Compound & Space group & Case & Method & Remark & Substitutional energy [eV] \\
\hline
rhombohedral bismuth selenide & - & Re$_{Bi}$, 1 of 14 replaced & SCAN+rVV10 & doubtful: it includes the strain energy of another functional's geometry & 2.26 \\
Nb$_{3}$Se$_{4}$ & P6$_{3}$/m, hexagonal & Te$_{Se}$ (6-fold site), 1 of 24 replaced & PET-OMat-S (machine-learned potential) & - & 1.07 \\
SrSn$_{2}$Te$_{3}$ & C2/m, monoclinic & P$_{Te}$ (site 1 of 2), 1 of 15 replaced & optB86b-vdW & doubtful: it includes the strain energy of another functional's geometry & 1.33 \\
stannite copper cadmium tin sulfide & - & Si$_{Sn}$, 1 of 4 replaced & MS1 & doubtful: it includes the strain energy of another functional's geometry & -0.71 \\
La$_{9}$Al$_{3}$N$_{2}$ & P$\bar{3}$m1, trigonal & Cd$_{Al}$ (site 2 of 2), 1 of 6 replaced & r2SCAN & - & 0.17 \\
AgAl$_{6}$ & R$\bar{3}$m, rhombohedral & Cd$_{Ag}$, 1 of 4 replaced & SOGGA & - & 0.48 \\
orthorhombic AgCNS & - & Mo$_{Ag}$, 1 of 8 replaced & r2SCAN & - & 2.04 \\
K2ScTlCl6 & R3 & Rb substituting for K (site 1 of 2), 1 in 8 & PBEsol & - & -0.03 \\
tantalum arsenide & I4$_{1}$md, tetragonal & Zr$_{Ta}$, 1 of 18 replaced & SevenNet-l3i5+D3(BJ) (machine-learned potential) & - & -1.09 \\
YAg$_{5}$ & F$\bar{4}$3m, cubic & In$_{Ag}$ (6-fold site), 1 of 20 replaced & r2SCAN+SOC & doubtful: it includes the strain energy of another functional's geometry & -0.39 \\
Ca$_{2}$IrNi$_{4}$Sb$_{3}$ & C222, orthorhombic & Cu$_{Ni}$ (site 3 of 3), 1 of 12 replaced & PBEsol & - & 0.28 \\
In$_{3}$GaP$_{4}$ & P$\bar{4}$m2, tetragonal & Ge$_{Ga}$, 1 of 4 replaced & r2SCAN+SOC & doubtful & 1.54 \\
HfNb$_{2}$Ti$_{3}$C$_{6}$ & C2/m, monoclinic & Si$_{C}$ (site 2 of 2), 1 of 18 replaced & PBEsol & - & 2.96 \\
silver hexafluorotantalate & P4$_{2}$/mcm, tetragonal & Br$_{F}$ (site 1 of 2), 1 of 24 replaced & MS-PBEl & doubtful: it includes the strain energy of another functional's geometry & 2.72 \\
YSc$_{7}$ & Fm$\bar{3}$m, cubic & La$_{Y}$, 1 of 4 replaced & r2SCAN & - & 0.04 \\
CoPtNi$_{2}$Al$_{2}$ & P4mm, tetragonal & Zn$_{Co}$, 1 of 4 replaced & PBEsol & - & -0.08 \\
CaMgGa$_{2}$ & Fm$\bar{3}$m, cubic & In$_{Mg}$, 1 of 8 replaced & PET-OMat-S (machine-learned potential) & - & 0.16 \\
BaTiAs2O8 & P-3 & N substituting for O (4-fold site), 1 in 24 & PBEsol & - & 5.14 \\
PbCdSe$_{2}$ & C2/m, monoclinic & In$_{Pb}$ (site 1 of 2), 1 of 12 replaced & r2SCAN+rVV10 & doubtful: it includes the strain energy of another functional's geometry & 0.48 \\
Mg$_{2}$Ga$_{2}$Al$_{3}$ & C2/m, monoclinic & In$_{Ga}$, 1 of 8 replaced & HSE06 & - & 0.55 \\
YAg2Si2 & I4/mmm & Sr substituting for Y, 1 in 5 & LDA & doubtful: it includes the strain energy of another functional's geometry & 0.64 \\
4Hb-tantalum diselenide & P6$_{3}$/mmc, hexagonal & Cl$_{Se}$ (site 1 of 2), 1 of 24 replaced & rev-vdW-DF2 & doubtful: it includes the strain energy of another functional's geometry & -0.69 \\
TaNi & P4/nmm, tetragonal & Mo$_{Ta}$, 1 of 16 replaced & r2SCAN+SOC & doubtful: it includes the strain energy of another functional's geometry & 0.77 \\
L12-ordered Au$_{3}$Cu & - & Sb$_{Au}$, 1 of 24 replaced & HSE06 & doubtful: it includes the strain energy of another functional's geometry & 0.47 \\